MoTi4Si3 [Cmmm, no. 65], at 2 GPa / r²SCAN / longest Si bond length in the first coordination shell 3.021 Å / ΔV/V -1.202 %